[r2SCAN + SOC] zirconium triselenide in P2_1/m, holes (remark: The undoped crystal's own electrons and holes change the coefficient by 10 μV/K or more up to 10¹⁸ per cm³ at 600 K and up to 10¹⁹ at 900 K, and the second set's often at heavier doping and lower temperature too. Those values, of which some even have their sign reversed, hang on the gap, and on giving electrons and holes the same relaxation time. r2SCAN usually makes a gap too narrow. HSE06 gives these bands a gap of 0.93 eV): Seebeck coefficient S at T = 900 K and doping concentration 1e+18 cm⁻³ = -186 uV/K, Seebeck coefficient S at T = 900 K and doping concentration 1e+19 cm⁻³ = 74 uV/K, Seebeck coefficient S at T = 900 K and doping concentration 1e+20 cm⁻³ = 261 uV/K, Seebeck coefficient S at T = 900 K and doping concentration 1e+21 cm⁻³ = 108 uV/K
[HSE06 + SOC] Ag2CdSiSe3S in Cm, electrons: Seebeck coefficient S at T = 900 K and doping concentration 1e+18 cm⁻³ = -412 uV/K, Seebeck coefficient S at T = 900 K and doping concentration 1e+19 cm⁻³ = -222 uV/K, Seebeck coefficient S at T = 900 K and doping concentration 1e+20 cm⁻³ = -80 uV/K
[HSE06 + SOC] CaGe(PO4)2 in C2/c, holes: Seebeck coefficient S at T = 900 K and doping concentration 1e+18 cm⁻³ = 766 uV/K, Seebeck coefficient S at T = 900 K and doping concentration 1e+19 cm⁻³ = 568 uV/K, Seebeck coefficient S at T = 900 K and doping concentration 1e+20 cm⁻³ = 371 uV/K, Seebeck coefficient S at T = 900 K and doping concentration 1e+21 cm⁻³ = 183 uV/K
[r2SCAN + SOC] monticellite (CaMgSiO4) in Pnma, electrons: Seebeck coefficient S at T = 900 K and doping concentration 1e+18 cm⁻³ = -540 uV/K, Seebeck coefficient S at T = 900 K and doping concentration 1e+19 cm⁻³ = -344 uV/K, Seebeck coefficient S at T = 900 K and doping concentration 1e+20 cm⁻³ = -161 uV/K
[r2SCAN + SOC] BiAsSe3 in R3m, electrons (remark: The undoped crystal's own electrons and holes change the coefficient by 10 μV/K or more up to 10¹⁸ per cm³ at 600 K and up to 10¹⁹ at 900 K, and the second set's often at heavier doping and lower temperature too. Those values hang on the gap, and on giving electrons and holes the same relaxation time. r2SCAN usually makes a gap too narrow. HSE06 gives these bands a gap of 0.46 eV): Seebeck coefficient S at T = 900 K and doping concentration 1e+18 cm⁻³ = -60 uV/K, Seebeck coefficient S at T = 900 K and doping concentration 1e+19 cm⁻³ = -167 uV/K, Seebeck coefficient S at T = 900 K and doping concentration 1e+20 cm⁻³ = -168 uV/K
[r2SCAN + SOC] Sb4O5Cl2 in P21/c, holes: Seebeck coefficient S at T = 900 K and doping concentration 1e+18 cm⁻³ = 608 uV/K, Seebeck coefficient S at T = 900 K and doping concentration 1e+19 cm⁻³ = 411 uV/K, Seebeck coefficient S at T = 900 K and doping concentration 1e+20 cm⁻³ = 229 uV/K, Seebeck coefficient S at T = 900 K and doping concentration 1e+21 cm⁻³ = 114 uV/K
[r2SCAN + SOC] LiSr2NH2 in Pnma, holes (remark: The holes are so heavy that they may hop rather than move in bands, which the calculation assumes): Seebeck coefficient S at T = 900 K and doping concentration 1e+18 cm⁻³ = 872 uV/K, Seebeck coefficient S at T = 900 K and doping concentration 1e+19 cm⁻³ = 681 uV/K, Seebeck coefficient S at T = 900 K and doping concentration 1e+20 cm⁻³ = 483 uV/K, Seebeck coefficient S at T = 900 K and doping concentration 1e+21 cm⁻³ = 282 uV/K
[HSE06 + SOC] Ba2AuAs in Fm-3m, holes: Seebeck coefficient S at T = 900 K and doping concentration 1e+18 cm⁻³ = 222 uV/K, Seebeck coefficient S at T = 900 K and doping concentration 1e+19 cm⁻³ = 501 uV/K, Seebeck coefficient S at T = 900 K and doping concentration 1e+20 cm⁻³ = 320 uV/K, Seebeck coefficient S at T = 900 K and doping concentration 1e+21 cm⁻³ = 144 uV/K
[HSE06 + SOC] IrP3O9 in P-1, holes (remark: The holes are so heavy that they may hop rather than move in bands, which the calculation assumes): Seebeck coefficient S at T = 900 K and doping concentration 1e+18 cm⁻³ = 782 uV/K, Seebeck coefficient S at T = 900 K and doping concentration 1e+19 cm⁻³ = 583 uV/K, Seebeck coefficient S at T = 900 K and doping concentration 1e+20 cm⁻³ = 384 uV/K, Seebeck coefficient S at T = 900 K and doping concentration 1e+21 cm⁻³ = 181 uV/K
[HSE06 + SOC] Sc2GeO5 in C2/c, holes: Seebeck coefficient S at T = 900 K and doping concentration 1e+18 cm⁻³ = 741 uV/K, Seebeck coefficient S at T = 900 K and doping concentration 1e+19 cm⁻³ = 543 uV/K, Seebeck coefficient S at T = 900 K and doping concentration 1e+20 cm⁻³ = 344 uV/K, Seebeck coefficient S at T = 900 K and doping concentration 1e+21 cm⁻³ = 146 uV/K
[HSE06 + SOC] α-magnesium bismuthide, electrons: Seebeck coefficient S at T = 900 K and doping concentration 1e+18 cm⁻³ = -76 uV/K, Seebeck coefficient S at T = 900 K and doping concentration 1e+19 cm⁻³ = -77 uV/K, Seebeck coefficient S at T = 900 K and doping concentration 1e+20 cm⁻³ = -86 uV/K, Seebeck coefficient S at T = 900 K and doping concentration 1e+21 cm⁻³ = -76 uV/K
[r2SCAN + SOC] Th3P4-type Th3Sb4, holes (remark: The undoped crystal's own electrons and holes change the coefficient by 10 μV/K or more up to 10¹⁹ per cm³ at 300 K, up to 10²⁰ at 600 K and up to 10²⁰ at 900 K, and the second set's often at heavier doping and lower temperature too. Those values hang on the gap, and on giving electrons and holes the same relaxation time. r2SCAN usually makes a gap too narrow. HSE06 gives these bands a gap of 0.07 eV): Seebeck coefficient S at T = 900 K and doping concentration 1e+18 cm⁻³ = 6 uV/K, Seebeck coefficient S at T = 900 K and doping concentration 1e+19 cm⁻³ = 17 uV/K, Seebeck coefficient S at T = 900 K and doping concentration 1e+20 cm⁻³ = 118 uV/K, Seebeck coefficient S at T = 900 K and doping concentration 1e+21 cm⁻³ = 129 uV/K
[HSE06 hybrid DFT] NdBr3 in Cmcm, holes: Seebeck coefficient S at T = 900 K and doping concentration 1e+18 cm⁻³ = 691 uV/K, Seebeck coefficient S at T = 900 K and doping concentration 1e+19 cm⁻³ = 493 uV/K, Seebeck coefficient S at T = 900 K and doping concentration 1e+20 cm⁻³ = 299 uV/K, Seebeck coefficient S at T = 900 K and doping concentration 1e+21 cm⁻³ = 135 uV/K
[r2SCAN + SOC] Ca3Al3NbSi2O14 in P321, holes (remark: The holes are so heavy that they may hop rather than move in bands, which the calculation assumes): Seebeck coefficient S at T = 900 K and doping concentration 1e+18 cm⁻³ = 854 uV/K, Seebeck coefficient S at T = 900 K and doping concentration 1e+19 cm⁻³ = 656 uV/K, Seebeck coefficient S at T = 900 K and doping concentration 1e+20 cm⁻³ = 457 uV/K, Seebeck coefficient S at T = 900 K and doping concentration 1e+21 cm⁻³ = 259 uV/K
[r2SCAN + SOC] Cd3ZnS4 in P-43m, holes: Seebeck coefficient S at T = 900 K and doping concentration 1e+18 cm⁻³ = 759 uV/K, Seebeck coefficient S at T = 900 K and doping concentration 1e+19 cm⁻³ = 561 uV/K, Seebeck coefficient S at T = 900 K and doping concentration 1e+20 cm⁻³ = 364 uV/K, Seebeck coefficient S at T = 900 K and doping concentration 1e+21 cm⁻³ = 176 uV/K
[r2SCAN + SOC] monoclinic indium niobate, electrons: Seebeck coefficient S at T = 900 K and doping concentration 1e+18 cm⁻³ = -805 uV/K, Seebeck coefficient S at T = 900 K and doping concentration 1e+19 cm⁻³ = -607 uV/K, Seebeck coefficient S at T = 900 K and doping concentration 1e+20 cm⁻³ = -409 uV/K, Seebeck coefficient S at T = 900 K and doping concentration 1e+21 cm⁻³ = -215 uV/K